Task: estimate the DFT-PBEsol result for Li4VH4 (space group I4/m) (remark: not the ground state).
Answer: cell volume V (18 atoms) 168.8 Å³ and volume per atom 9.380 Å³

Task: estimate the DFT (r2SCAN) result for LaFeSi (space group Pnma).
Answer: unit cell volume 234.8 Å³ and number of formula units Z 4

Task: estimate the DFT (r2SCAN) result for In2Sn3Si2 (space group I4/mmm).
Answer: unit-cell volume 351.3 Å³ and number of formula units Z 2

Q: What does PET-OMat-S (machine-learned potential) give for InBNP (space group P3m1)?
A: The conventional cell volume (4 atoms) is 56.47 Å³.

Task: estimate the hybrid DFT (HSE06) result for LaZrAs (space group P4/nmm).
Answer: volume of the conventional unit cell 148.2 Å³ and number of formula units Z 2

Q: What does hybrid DFT (HSE06) give for Nb5Mo (space group Cmmm)?
A: The volume of the unit cell (Z = 2) is 208.7 Å³.

Q: What does r2SCAN+D4 give for MoTeS (space group F-43m)?
A: The volume of the unit cell is 1077 Å³, the number of formula units Z is 16 and the volume per atom is 22.44 Å³.

Task: estimate the PET-OMat-S (machine-learned potential) result for TiCu3 (space group P4/mmm).
Answer: cell volume (4 atoms) 53.05 Å³